Rb2Pb2Te2S (C2/m); r2SCAN+rVV10; density-of-states mass of conduction electrons 1.1 m_e; N_c at 300 K 2.9e+19 cm⁻³; energy difference between the first and second conduction bands 0.21 eV; valence-band hole effective mass 0.60 m_e; valence-band density-of-states effective mass 1.4 m_e; effective DOS N_v (T = 300 K) 4.3e+19 cm⁻³
KPt2Se3 (R-3m); r2SCAN+rVV10; density-of-states mass of conduction electrons 0.80 m_e; N_c at 300 K 1.8e+19 cm⁻³; energy difference between the first and second conduction bands 0.38 eV; valence-band hole effective mass 1.3 m_e; valence-band density-of-states effective mass 3.6 m_e; effective DOS N_v (T = 300 K) 1.7e+20 cm⁻³
Ca3Th2ZrP6 (C2/m); r²SCAN; density-of-states mass of conduction electrons 0.57 m_e; N_c at 300 K 1.1e+19 cm⁻³; energy difference between the first and second conduction bands 0.68 eV; valence-band hole effective mass 0.47 m_e; valence-band density-of-states effective mass 0.72 m_e; effective DOS N_v (T = 300 K) 1.5e+19 cm⁻³
BaTiGeO5 (C2/c); r²SCAN; density-of-states mass of conduction electrons 1.8 m_e; N_c at 300 K 5.9e+19 cm⁻³; energy difference between the first and second conduction bands 0.26 eV; valence-band hole effective mass 4.0 m_e; valence-band density-of-states effective mass 9.1 m_e; effective DOS N_v (T = 300 K) 6.9e+20 cm⁻³
RbLa2Br6 (C2/m); r2SCAN+rVV10; density-of-states mass of conduction electrons 2.0 m_e; N_c at 300 K 7.1e+19 cm⁻³; energy separation to the next conduction band of the same spin 0.75 eV; valence-band hole effective mass 1.5 m_e; valence-band density-of-states effective mass 3.6 m_e; effective DOS N_v (T = 300 K) 1.7e+20 cm⁻³
Na5CuO2S (P4/mmm); r²SCAN; density-of-states mass of conduction electrons 0.64 m_e; N_c at 300 K 1.3e+19 cm⁻³; energy difference between the first and second conduction bands 2.14 eV; valence-band hole effective mass 7.5 m_e; valence-band density-of-states effective mass 10 m_e; effective DOS N_v (T = 300 K) 8.3e+20 cm⁻³
TmAc3P2N6 (P-3m1); r²SCAN; density-of-states mass of conduction electrons 1.0 m_e; N_c at 300 K 2.7e+19 cm⁻³; energy difference between the first and second conduction bands 1.21 eV
GeSi2S6 (C2/c); r²SCAN; density-of-states mass of conduction electrons 0.73 m_e; N_c at 300 K 1.6e+19 cm⁻³; energy difference between the first and second conduction bands 0.89 eV; valence-band hole effective mass 1.2 m_e; valence-band density-of-states effective mass 1.4 m_e; effective DOS N_v (T = 300 K) 4.1e+19 cm⁻³
C7H8O2S (P-1); r2SCAN+rVV10; density-of-states mass of conduction electrons 5.1 m_e; N_c at 300 K 2.9e+20 cm⁻³; energy difference between the first and second conduction bands 0.23 eV; valence-band hole effective mass 4.2 m_e; valence-band density-of-states effective mass 5.2 m_e; effective DOS N_v (T = 300 K) 2.9e+20 cm⁻³
(C2H10N2)Br2 (C2/m); r2SCAN+rVV10; density-of-states mass of conduction electrons 1.0 m_e; N_c at 300 K 2.7e+19 cm⁻³; energy difference between the first and second conduction bands 0.39 eV; valence-band hole effective mass 5.6 m_e; valence-band density-of-states effective mass 10 m_e; effective DOS N_v (T = 300 K) 8.4e+20 cm⁻³
PbMgF4 (Cmc21); r²SCAN; density-of-states mass of conduction electrons 1.3 m_e; N_c at 300 K 3.7e+19 cm⁻³; energy difference between the first and second conduction bands 0.00 eV; valence-band hole effective mass 5.8 m_e; valence-band density-of-states effective mass 15 m_e; effective DOS N_v (T = 300 K) 1.4e+21 cm⁻³
(NH4)2ReBr6 (Fm-3m); r2SCAN+rVV10; density-of-states mass of conduction electrons 2.2 m_e; N_c at 300 K 8.3e+19 cm⁻³; energy separation to the next conduction band of the same spin 0.20 eV; valence-band hole effective mass 1.8 m_e; valence-band density-of-states effective mass 2.8 m_e; effective DOS N_v (T = 300 K) 1.2e+20 cm⁻³
CsSbO3 (R-3); r²SCAN; density-of-states mass of conduction electrons 0.46 m_e; N_c at 300 K 7.8e+18 cm⁻³; energy difference between the first and second conduction bands 2.50 eV; valence-band hole effective mass 8.1 m_e; valence-band density-of-states effective mass 18 m_e; effective DOS N_v (T = 300 K) 1.9e+21 cm⁻³
Ra2AmTaO6 (I4/m); r²SCAN; density-of-states mass of conduction electrons 2.2 m_e; N_c at 300 K 8.3e+19 cm⁻³; energy separation to the next conduction band of the same spin 1.70 eV; absolute energy difference between the majority- and minority-spin conduction band edges 1.47 eV; valence-band hole effective mass 3.1 m_e; valence-band density-of-states effective mass 4.7 m_e
BaLuAgSe2S (Cmcm); r2SCAN+rVV10; density-of-states mass of conduction electrons 0.62 m_e; N_c at 300 K 1.2e+19 cm⁻³; energy difference between the first and second conduction bands 0.41 eV; valence-band hole effective mass 0.64 m_e; valence-band density-of-states effective mass 0.69 m_e; effective DOS N_v (T = 300 K) 1.4e+19 cm⁻³
C7H5F2NO (P21); r2SCAN+rVV10; density-of-states mass of conduction electrons 4.8 m_e; N_c at 300 K 2.6e+20 cm⁻³; energy difference between the first and second conduction bands 0.00 eV; valence-band hole effective mass 3.5 m_e; valence-band density-of-states effective mass 4.7 m_e; effective DOS N_v (T = 300 K) 2.5e+20 cm⁻³